r²SCAN run on AlGa2Mg6 [C2/m] finished: energy width ΔE of the hyperbolic window = 0.00 eV, interband ε2 averaged over 800–2500 nm = 69
r2SCAN+U run on Mn2CaO4 marokite, (100) slab, Ca-terminated, with O and Mn2O3 beneath finished: on-site magnetic moment μ of the outermost Mn atoms = 3.22 μB
r2SCAN+U run on grattarolaite (Fe3O3(PO4)) [R3m], (11-20) surface finished: surface IP = 7.3 eV
r²SCAN run on CaB2C6 [Fmm2] finished: elastic modulus c11 = 643 GPa, elastic modulus c12 = 1.5 GPa, elastic modulus c13 = 102 GPa, elastic modulus c22 = 131 GPa, elastic modulus c23 = 1.8 GPa, elastic modulus c33 = 639 GPa
r2SCAN+rVV10 run on Cr2Ba3S6 [R-3c], substitutional Cs impurity at the Ba site, 1 out of 12 (remark: not the ground state; doubtful: it includes the strain energy of another functional's geometry) finished: substitution energy = 3.2 eV
r2SCAN+rVV10 run on Zn2TeSe [I-42d] finished: vibrational Helmholtz free energy at 50 K = 25 meV/atom, vibrational Helmholtz free energy at 100 K = 20 meV/atom, vibrational Helmholtz free energy at 200 K = -3 meV/atom, vibrational Helmholtz free energy at 298 K = -38 meV/atom, vibrational Helmholtz free energy at 600 K = -187 meV/atom, vibrational Helmholtz free energy at 1000 K = -444 meV/atom
r²SCAN run on IrNiTi2 [Fm-3m] finished: reflection dip wavelength λ_dip = 650 nm, R at the reflectance dip = 38 %
r2SCAN with spin–orbit coupling run on Y2CF2 [P-3m1] (remark: The undoped crystal's own electrons and holes change the coefficient by 10 μV/K or more up to 10¹⁸ per cm³ at 900 K, and the second set's often at heavier doping and lower temperature too. Those values hang on the gap, and on giving electrons and holes the same relaxation time. r2SCAN usually makes a gap too narrow. HSE06 gives these bands a gap of 1.94 eV) finished: σaa/τ at zero doping and T = 900 K = 0.0052 ×10¹⁸ per Ω m s, intrinsic c-axis conductivity per unit relaxation time (σc/τ) at T = 900 K = 0.0021 ×10¹⁸ per Ω m s